Fe<sub>2</sub>InSnO<sub>6</sub> in No. 1 by r2SCAN+U → phonon entropy at 50 K 10 J/(mol K), phonon entropy at 100 K 42 J/(mol K), phonon entropy at 200 K 122 J/(mol K), phonon entropy at 298 K 192 J/(mol K), phonon entropy at 600 K 344 J/(mol K), phonon entropy at 1000 K 466 J/(mol K)
CaBi<sub>4</sub>Si<sub>3</sub>O<sub>13</sub> in No. 173 by r²SCAN → phonon entropy at 50 K 55 J/(mol K), phonon entropy at 100 K 153 J/(mol K), phonon entropy at 200 K 330 J/(mol K), phonon entropy at 298 K 470 J/(mol K), phonon entropy at 600 K 775 J/(mol K), phonon entropy at 1000 K 1027 J/(mol K)